First-principles data

* ScZn<sub>3</sub>P<sub>3</sub> (P6<sub>3</sub>/mmc, no. 194): r2SCAN with spin–orbit coupling (remark: The undoped crystal's own electrons and holes change the coefficient by 10 μV/K or more up to 10¹⁹ per cm³ at 600 K and up to 10²⁰ at 900 K, and the second set's often at heavier doping and lower temperature too. Those values hang on the gap, and on giving electrons and holes the same relaxation time. r2SCAN usually makes a gap too narrow) undoped Seebeck coefficient (300 K) 96 μV/K, undoped Seebeck coefficient (600 K) 32 μV/K
* HfNi<sub>3</sub> (R-3m, no. 166): HSE06 with spin–orbit coupling undoped Seebeck coefficient (a, 300 K) 2 μV/K, undoped Seebeck coefficient (a, 600 K) 9 μV/K, undoped Seebeck coefficient (a, 900 K) 20 μV/K, undoped Seebeck coefficient (c, 300 K) -23 μV/K, undoped Seebeck coefficient (c, 600 K) -27 μV/K, undoped Seebeck coefficient (c, 900 K) -17 μV/K
* Ba<sub>4</sub>Bi<sub>3</sub>SbO<sub>12</sub> (C2/m, no. 12): HSE06 with spin–orbit coupling undoped Seebeck coefficient (best conducting, 900 K) 30 μV/K, undoped Seebeck coefficient (second, 900 K) 107 μV/K, undoped Seebeck coefficient (third, 900 K) -237 μV/K
* Sr2MgBi2 (Cmc21): r2SCAN with spin–orbit coupling (remark: The undoped crystal's own electrons and holes change the coefficient by 10 μV/K or more up to 10¹⁸ per cm³ at 600 K and up to 10¹⁹ at 900 K, and the second set's often at heavier doping and lower temperature too. Those values hang on the gap, and on giving electrons and holes the same relaxation time. r2SCAN usually makes a gap too narrow. HSE06 gives these bands a gap of 0.47 eV) undoped Seebeck coefficient (a, 300 K) -630 μV/K, undoped Seebeck coefficient (a, 600 K) -330 μV/K, undoped Seebeck coefficient (a, 900 K) -241 μV/K, undoped Seebeck coefficient (b, 600 K) 75 μV/K, undoped Seebeck coefficient (b, 900 K) 89 μV/K
* BaPb (Cmcm, no. 63): HSE06 with spin–orbit coupling undoped Seebeck coefficient (c, 300 K) -7 μV/K, undoped Seebeck coefficient (c, 600 K) -15 μV/K, undoped Seebeck coefficient (c, 900 K) -24 μV/K
* HgZnTe2 (Pmn21): HSE06 with spin–orbit coupling undoped Seebeck coefficient (a, 600 K) -283 μV/K, undoped Seebeck coefficient (a, 900 K) -224 μV/K, undoped Seebeck coefficient (b, 600 K) -516 μV/K, undoped Seebeck coefficient (b, 900 K) -359 μV/K, undoped Seebeck coefficient (c, 600 K) -550 μV/K, undoped Seebeck coefficient (c, 900 K) -359 μV/K
* ZrCuSiAs-type LaZnAsO (P4/nmm, no. 129): HSE06 with spin–orbit coupling undoped Seebeck coefficient (600 K) -402 μV/K, undoped Seebeck coefficient (900 K) -250 μV/K
* K<sub>2</sub>NaInP<sub>2</sub> (Ibam, no. 72): r2SCAN with spin–orbit coupling undoped Seebeck coefficient (900 K) -780 μV/K
* CdGaAsS (R3m, no. 160): r2SCAN with spin–orbit coupling (remark: The undoped crystal's own electrons and holes change the coefficient by 10 μV/K or more up to 10¹⁸ per cm³ at 900 K, and the second set's often at heavier doping and lower temperature too. Those values hang on the gap, and on giving electrons and holes the same relaxation time. r2SCAN usually makes a gap too narrow. HSE06 gives these bands a gap of 1.30 eV) undoped Seebeck coefficient (600 K) -535 μV/K, undoped Seebeck coefficient (900 K) -366 μV/K
* AgAuAl<sub>2</sub>O<sub>4</sub> (P-6m2, no. 187): r2SCAN with spin–orbit coupling (remark: The undoped crystal's own electrons and holes change the coefficient by 10 μV/K or more up to 10¹⁸ per cm³ at 600 K and up to 10¹⁹ at 900 K, and the second set's often at heavier doping and lower temperature too. Those values hang on the gap, and on giving electrons and holes the same relaxation time. r2SCAN usually makes a gap too narrow. HSE06 gives these bands a gap of 1.36 eV) undoped Seebeck coefficient (a, 600 K) 382 μV/K, undoped Seebeck coefficient (a, 900 K) 280 μV/K, undoped Seebeck coefficient (c, 600 K) -641 μV/K, undoped Seebeck coefficient (c, 900 K) -466 μV/K
* CuZnGaSe3 (Cm): HSE06 with spin–orbit coupling undoped Seebeck coefficient (best conducting, 600 K) -240 μV/K, undoped Seebeck coefficient (best conducting, 900 K) -156 μV/K, undoped Seebeck coefficient (second, 600 K) -770 μV/K, undoped Seebeck coefficient (second, 900 K) -514 μV/K, undoped Seebeck coefficient (third, 600 K) -1029 μV/K, undoped Seebeck coefficient (third, 900 K) -699 μV/K
* SrCdGe (Pnma, no. 62): HSE06 with spin–orbit coupling undoped Seebeck coefficient (c, 300 K) -37 μV/K, undoped Seebeck coefficient (c, 600 K) -51 μV/K, undoped Seebeck coefficient (c, 900 K) -55 μV/K
* MgSb<sub>2</sub>Se<sub>4</sub> (C2/m, no. 12): HSE06 with spin–orbit coupling undoped Seebeck coefficient (600 K) -426 μV/K, undoped Seebeck coefficient (900 K) -300 μV/K
* AlSiP (P3m1, no. 156): r2SCAN with spin–orbit coupling undoped Seebeck coefficient (a, 600 K) -50 μV/K, undoped Seebeck coefficient (a, 900 K) -72 μV/K, undoped Seebeck coefficient (c, 600 K) -1018 μV/K, undoped Seebeck coefficient (c, 900 K) -605 μV/K
* Tb<sub>2</sub>O<sub>2</sub>Te (I4/mmm, no. 139): HSE06 undoped Seebeck coefficient (900 K) 595 μV/K
* AgTeSe<sub>3</sub> (C2/m, no. 12): HSE06 with spin–orbit coupling undoped Seebeck coefficient (best conducting, 300 K) -15 μV/K, undoped Seebeck coefficient (best conducting, 600 K) -15 μV/K, undoped Seebeck coefficient (best conducting, 900 K) -18 μV/K, undoped Seebeck coefficient (second, 300 K) -327 μV/K, undoped Seebeck coefficient (second, 600 K) -243 μV/K, undoped Seebeck coefficient (second, 900 K) -216 μV/K